First-principles data

crystal, symmetry, theory, remark, result
monoclinic VInO2F4, P2/c, r2SCAN+rVV10, -, magnetic moment 0.00 μB/formula unit
TaMn2, P63/mmc, r²SCAN, -, total spin moment 0.00 μB per formula unit
orthorhombic Pd2Mo, Immm, r2SCAN+rVV10, -, net moment per formula unit 0.00 μB
triclinic MoVNbO8, P1, r²SCAN, -, magnetic moment 0.00 μB/formula unit
triclinic Cu31SmCa16O64, P-1, r2SCAN+U, 4f moments left out, total spin moment 0.00 μB/formula unit
trigonal Dy2CF2, P-3m1, r2SCAN+rVV10, 4f moments left out, magnetic moment per formula unit 0.00 μB
monoclinic Bi3Ce2Li6As, Cm, r²SCAN, another spin order may be lower, net moment per formula unit 1.99 μB
VMoIr2, P4/mmm, r²SCAN, -, total magnetic moment per formula unit 0.00 μB
Ti3VTe8, R-3m, r2SCAN+D3(BJ), -, magnetic moment 1.62 μB per formula unit
orthorhombic InLi5Se4, Pmmn, r2SCAN+rVV10, -, magnetic moment 0.00 μB per formula unit
orthorhombic CrSI, Pmmn, rev-vdW-DF2+SOC, -, magnetic moment per formula unit 3.00 μB
trigonal Hg3IBr5, P31m, r2SCAN+rVV10, -, net moment per formula unit 0.00 μB